First-principles data

According to r2SCAN, Ba6Au3Ga (P21/m) has a unit-cell volume of 841.4 Å³ and a number of formula units Z of 2.

According to LAK, GaAlNAs (P3m1) has a cell volume V of 66.49 Å³, a number of atoms in the cell of 4 and a volume per atom of 16.62 Å³.

According to PET-OMat-S (machine-learned potential), the palladium lead arsenide Pd$_{7}$PbAs$_{2}$ (I4/mmm) has a unit cell volume of 345.2 Å³, a number of formula units Z of 2 and a volume per atom of 17.26 Å³.

According to r2SCAN, intermetallic LiLaSn (F-43m) has a unit cell volume of 323.6 Å³ and a number of atoms in the cell of 12.

At the EAM (force field) level, intermetallic CuAl$_{4}$ (R-3m) shows a cell volume (hexagonal axes, 15 atoms) of 236.2 Å³.

At the r2SCAN+rVV10 level, the barium tin sulfide BaSnS$_{2}$ (Cc) shows a volume of the conventional unit cell (16 atoms) of 471.4 Å³.

According to r2SCANh, PbWO$_{4}$ (PWO) (Cmc2$_{1}$) has a cell volume V of 331.4 Å³, a number of atoms in the cell of 24 and a volume per atom of 13.81 Å³.

According to r2SCAN+D3, ZrNI (zirconium nitride iodide) (P4/nmm) has a volume of the unit cell (Z = 2) of 132.2 Å³.

According to PBE, NaLiTa2O6 (R32) has a unit-cell volume (hexagonal axes) of 349.0 Å³ and a number of formula units Z of 3.

According to SevenNet-0 (machine-learned potential), PtSi (platinum silicide) (F-43m) has a unit cell volume (8 atoms) of 162.4 Å³ and a volume per atom of 20.30 Å³.

At the r2SCAN+rVV10 level, CsCl-type IrAl shows a unit cell volume of 26.72 Å³ and a number of formula units Z of 1.

At the PBEsol+U+D3(BJ) level, Mg$_{2}$BiSbO$_{6}$ (R-3) shows a unit cell volume (hexagonal axes) of 373.1 Å³ and a number of formula units Z of 3.